* cubic Ru in No. 225: MACE-MPA-0 (machine-learned potential) unit-cell volume 56.14 Å³, number of atoms in the cell 4
* monoclinic Pd2Ni2GeSi3 in No. 6: LDA unit cell volume 106.3 Å³, number of formula units Z 1, volume per atom 13.29 Å³
* orthorhombic YSeI in No. 59: HSE06+D3 cell volume 197.5 Å³, number of atoms in the cell 6
* orthorhombic NaFeO2 in No. 33: AM05 unit cell volume (Z = 4) 215.8 Å³, volume per atom 13.49 Å³
* tetragonal MgSnS2 in No. 123: PBEsol unit-cell volume 83.59 Å³, number of atoms in the cell 4
* tetragonal Ag2CdSiSe4 in No. 121: LDA unit-cell volume (16 atoms) 385.7 Å³
* Ba4Nb2O9 in P-3m1: HSE06 cell volume 252.8 Å³, number of formula units Z 1
* monoclinic Na5HCl2F2 in No. 12: SevenNet-0+D3(BJ) (machine-learned potential) cell volume 327.5 Å³, number of formula units Z 2, volume per atom 16.38 Å³
* rhombohedral NaYO2 in No. 166: PBEsol cell volume (hexagonal axes) 164.0 Å³, number of atoms in the cell 12
* Ta2AlB6 in P6/mmm: r²SCAN volume of the unit cell (Z = 1) 79.83 Å³, volume per atom 8.870 Å³
* tetragonal NbAu2 in No. 139: PBEsol cell volume V (6 atoms) 101.9 Å³
* monoclinic ZnAl2SnN4 in No. 7: r²SCAN cell volume V (16 atoms) 189.1 Å³
* rhombohedral Sc3AsSe3Te3 in No. 160: BEEF-vdW unit cell volume (hexagonal axes) 857.9 Å³, number of formula units Z 3, volume per atom 28.60 Å³
* tetragonal CuAl2AsSe2 in No. 119: r²SCAN volume of the unit cell 264.4 Å³, number of atoms in the cell 12
* Ca3SeSi2C in Cmmm: HSE06 unit-cell volume (14 atoms) 387.9 Å³
* CuIn24As7Te24 in P1: r2SCAN+rVV10 unit cell volume (56 atoms) 1865 Å³